Calculated properties

Calculations on tetragonal ZrBa₂S₄ (space group #139) with r2SCAN+rVV10 yield a shear modulus of 32.1 GPa, a Young's modulus of 82.2 GPa, a Poisson ratio of 0.28, a density of 4.23 g/cm³, a hydrostatic bulk modulus of 62.5 GPa and a universal anisotropy index of 0.63. Calculations on triclinic C₆H₇CdI₂NO (space group #2) with r2SCAN+rVV10 yield a shear modulus of 5.0 GPa, a Young's modulus of 13.1 GPa, a Poisson ratio of 0.30, a density of 2.97 g/cm³, a hydrostatic bulk modulus of 10.9 GPa and a universal anisotropy index of 2.0. With DFT-r2SCAN, we obtain for tetragonal RuBaO₄ (space group #88) a shear modulus of 21 GPa and a Young's modulus of 56 GPa. With r2SCAN+rVV10, we obtain for rhombohedral Bi₂TeBr (space group #166) a shear modulus of 12 GPa and a Young's modulus of 30 GPa.